DFT results

P63/mmc Mg(0001) on Fm-3m RbI(100), fit 2
functional: r2SCAN+rVV10 with HSE06 band edges
remark: this method failed a lab check: a barrier's change between two metals on one substrate
n-type barrier height: 1.90 eV
p-type barrier height: 2.71 eV

MoAl5 contact on AlAs(001)
functional: r2SCAN with HSE06 band edges
remark: this method failed its lab check
n-type barrier height: 0.97 eV
p-type barrier height: 1.03 eV

YSb on AlGaN2(0001)
functional: r2SCAN with HSE06 band edges
remark: this method failed its lab check
n-type barrier height: 1.37 eV
p-type barrier height: 2.82 eV

interstitial H atom at the interface between C54-TiSi2(311) and the Si(111) substrate, 1.3×10¹⁴ cm⁻²
functional: r²SCAN
remark: an idealized interface; this method failed its lab check
Schottky barrier height for electrons: 0.26 eV
Φ_Bp: 0.52 eV